DFT results

According to PBEsol, Mg2AlB6 (R-3m) has a cell volume V (hexagonal axes, 27 atoms) of 243.7 Å³.
According to SevenNet-0 (machine-learned potential), Ca2Pt3O8 (R-3m, No. 166) has a cell volume V (hexagonal axes) of 533.4 Å³, a number of formula units Z of 3 and a volume per atom of 13.68 Å³.
According to r2SCAN+rVV10, Cr2Se2IBr (Pmm2, No. 25) has a cell volume V of 153.1 Å³, a number of atoms in the cell of 6 and a volume per atom of 25.51 Å³.
According to PBEsol, Sr2Cu2ZnO2Se2 (I4/mmm, No. 139) has a cell volume V (18 atoms) of 293.6 Å³ and a volume per atom of 16.31 Å³.
At the r2SCAN level, HfZr2N3 (R-3m, No. 166) shows a cell volume V (hexagonal axes) of 214.7 Å³, a number of atoms in the cell of 18 and a volume per atom of 11.93 Å³.
At the r2SCAN level, Cu3O (P6322) shows a cell volume V (Z = 2) of 89.22 Å³ and a volume per atom of 11.15 Å³.
According to PET-OMat-S (machine-learned potential), AlGaN2 (P3m1, No. 156) has a cell volume V of 44.74 Å³ and a number of atoms in the cell of 4.
According to r2SCAN, tetragonal silicon disulfide (I-42d, No. 122) has a cell volume V (12 atoms) of 268.2 Å³.
According to r2SCAN+rVV10, Ga4SbSe3 (I4/mmm, No. 139) has a cell volume V (Z = 2) of 336.0 Å³ and a volume per atom of 21.00 Å³.
At the PBEsol level, Y3AgPd2Si2Ge (Amm2) shows a cell volume V of 337.3 Å³, a number of atoms in the cell of 18 and a volume per atom of 18.74 Å³.
According to r2SCAN, Mn2CoSn (F-43m) has a cell volume V (16 atoms) of 234.9 Å³ and a volume per atom of 14.68 Å³.
At the r2SCAN level, AgInTe2 (silver indium telluride) (I-42d, No. 122) shows a cell volume V of 544.9 Å³ and a number of atoms in the cell of 16.
At the r2SCAN level, Ti2Pd3In (P-3m1, No. 164) shows a cell volume V (12 atoms) of 195.6 Å³.
According to r2SCAN, HoAl3(BO3)4 (holmium aluminum borate) (R32, No. 155) has a cell volume V (hexagonal axes, Z = 3) of 537.0 Å³.
At the PET-MAD-S 1.6 (machine-learned potential) level, Nb3VW2 (P3m1, No. 156) shows a cell volume V (6 atoms) of 99.87 Å³ and a volume per atom of 16.64 Å³.
According to GFN1-xTB (tight binding), In2GaP3 (P3m1, No. 156) has a cell volume V (Z = 1) of 149.2 Å³.
At the r2SCAN+rVV10+SOC level, AgCuInGaTe4 (I-4, No. 82) shows a cell volume V of 479.9 Å³ and a number of atoms in the cell of 16.
According to optB88-vdW, MoRu5 (P-62m, No. 189) has a cell volume V of 85.52 Å³ and a number of atoms in the cell of 6.
According to r2SCAN+rVV10, Tl6BrCl5 (C2/m, No. 12) has a cell volume V (Z = 2) of 786.2 Å³.
According to r2SCAN+rVV10, Rb2NaCu2Br6 (C2/m, No. 12) has a cell volume V (22 atoms) of 689.3 Å³.
According to HSE06, Pb2CdSSe2 (I4mm) has a cell volume V (Z = 2) of 319.1 Å³ and a volume per atom of 26.59 Å³.
According to SevenNet-0 (machine-learned potential), Zr5Ni2Ag (P-4m2, No. 115) has a cell volume V (Z = 1) of 150.3 Å³ and a volume per atom of 18.78 Å³.
At the PBEsol level, Al3BN3P (Cm) shows a cell volume V (16 atoms) of 179.7 Å³.
At the WC level, Al2S3 (aluminium sulphide) (R-3c, No. 167) shows a cell volume V (hexagonal axes, 30 atoms) of 522.1 Å³.